Task: estimate the r²SCAN result for Pr2TeSe2 (space group Pnma).
Answer: unit cell volume (20 atoms) 588.0 Å³

Task: estimate the r²SCAN result for TaW4N6 (space group P63/mcm).
Answer: unit cell volume 235.2 Å³ and number of formula units Z 2

Task: estimate the r2SCAN+rVV10 result for CsKLiBr3 (space group Cmcm).
Answer: unit cell volume 840.7 Å³ and number of atoms in the cell 24

Q: What does r²SCAN give for BaMg4Ge2 (space group P42/mnm)?
A: The conventional cell volume is 338.9 Å³ and the number of atoms in the cell is 14.

Q: What does SevenNet-l3i5 (machine-learned potential) give for K4OCl2 (space group I4/mmm)?
A: The cell volume (14 atoms) is 426.2 Å³.

Task: estimate the r2SCAN+D3(BJ) result for C14H10Ga2Cl4O4 (space group P-1).
Answer: cell volume (34 atoms) 445.9 Å³

Q: What does r2SCAN+rVV10 give for TlBa2Br5 (space group I4/mcm)?
A: The volume of the conventional unit cell is 1086 Å³ and the number of formula units Z is 4.

Q: What does GGA-PBEsol give for chalcopyrite AgGaSe2?
A: The unit cell volume is 388.6 Å³, the number of formula units Z is 4 and the volume per atom is 24.29 Å³.

Task: estimate the WC result for SrCuSb (space group P63/mmc).
Answer: conventional cell volume 152.2 Å³ and number of atoms in the cell 6

Q: What does r²SCAN give for SrGaAs (space group P3m1)?
A: The cell volume V (Z = 1) is 78.10 Å³.

Q: What does r²SCAN give for Sr5Pb3ZnO12 (space group P-62m)?
A: The volume of the conventional unit cell is 318.8 Å³ and the number of atoms in the cell is 21.

Task: estimate the r²SCAN result for BaAg2P4 (space group Fddd).
Answer: unit cell volume 1296 Å³ and number of formula units Z 8

Q: What does GGA-PBEsol give for LiNiMo2N4 (space group Pbcm)?
A: The unit cell volume (32 atoms) is 289.6 Å³ and the volume per atom is 9.050 Å³.

Q: What does GGA-PBEsol give for Ba2SrTi3O9 (space group P4/mmm)?
A: The unit cell volume is 185.6 Å³ and the number of formula units Z is 1.

Q: What does r²SCAN give for HfNiGe2 (space group Pmn21)?
A: The unit-cell volume (8 atoms) is 128.1 Å³ and the volume per atom is 16.01 Å³.

Task: estimate the PET-OMat-S (machine-learned potential) result for ZrSi2N4 (space group P21/m).
Answer: volume of the conventional unit cell 176.5 Å³, number of atoms in the cell 14 and volume per atom 12.61 Å³

Q: What does r²SCAN give for Mo2W2PdPt7 (space group Pmm2)?
A: The cell volume (12 atoms) is 181.8 Å³.

Q: What does r²SCAN give for TlAgHfTe3 (space group Cmc21)?
A: The conventional cell volume is 726.7 Å³ and the number of formula units Z is 4.

Q: What does r²SCAN give for CaHfZn17 (space group R3m)?
A: The cell volume (hexagonal axes) is 862.4 Å³ and the number of atoms in the cell is 57.

Q: What does r²SCAN give for ZrAl8C7 (space group R-3m)?
A: The unit cell volume (hexagonal axes) is 559.7 Å³, the number of formula units Z is 3 and the volume per atom is 11.66 Å³.

Q: What does PBE+U give for HoGd2Cu4Ga4 (space group C2/m)?
A: The unit cell volume (Z = 2) is 409.2 Å³.

Task: estimate the GGA-PBEsol result for Pt3AgCu8 (space group C2/m).
Answer: volume of the conventional unit cell (24 atoms) 306.5 Å³

Q: What does r2SCAN+rVV10 give for FrCrP2S7 (space group C2)?
A: The volume of the unit cell is 558.6 Å³ and the number of formula units Z is 2.

Task: estimate the WC result for SiSe2 (space group I-42d).
Answer: unit cell volume (Z = 4) 303.9 Å³

Q: What does HSE06+D3 give for BiSI (space group Pmmn)?
A: The unit cell volume (Z = 2) is 197.0 Å³.

Q: What does HSEsol give for Hf6NbCr2In3 (space group Cmmm)?
A: The unit cell volume is 461.1 Å³ and the number of formula units Z is 2.

Q: What does r2SCAN+rVV10 give for Rh3Te4 (space group C2/m)?
A: The volume of the conventional unit cell (42 atoms) is 944.6 Å³.

Task: estimate the PET-OMat-S+D3(BJ) (machine-learned potential) result for Lu2S2Se (space group P-3m1).
Answer: unit cell volume (Z = 1) 149.7 Å³

Task: estimate the r²SCAN result for Sr2Nb2O7 (space group P21).
Answer: conventional cell volume 608.1 Å³, number of atoms in the cell 44 and volume per atom 13.82 Å³

Task: estimate the PBE+D3(BJ) result for Ga3PAs2 (space group P3m1).
Answer: volume of the conventional unit cell (Z = 1) 133.8 Å³

Task: estimate the optB88-vdW result for Ra2LaPO6 (space group Fm-3m).
Answer: cell volume V (Z = 4) 580.7 Å³

Task: estimate the r2SCAN+U result for Y2BiFeO7 (space group Imma).
Answer: cell volume (Z = 4) 561.9 Å³